DFT results

formula, symmetry, functional, E_f [eV per atom]
Cu₂ZnZr, "Fm-3m, no. 225", r²SCAN, -0.25